Simulation summary

Boltzmann equation in r²SCAN+U run on FeCuAg2O4 (P2/m), temperature: 300, grain: 1 finished: r2SCAN+U BTE mode-averaged phonon linewidth normalized by frequency at room temperature = 1.24 %, wave-like tunneling fraction of the lattice thermal conductivity at room temperature from the Boltzmann transport equation with r2SCAN+U = 1.05 %
Boltzmann equation in r²SCAN+U run on MnMg4O5 (I4/m), temperature: 300 finished: r2SCAN+U BTE mode-averaged phonon linewidth normalized by frequency at room temperature = 1.18 %, wave-like tunneling fraction of the lattice thermal conductivity at room temperature from the Boltzmann transport equation with r2SCAN+U = 3.21 %